First-principles data

Ca2BiTaO6 (R-3) by r²SCAN shifted to the HSE06 gap → ordinary refractive index at 589 nm 2.27, real part of the refractive index for E ∥ c at 589 nm 2.24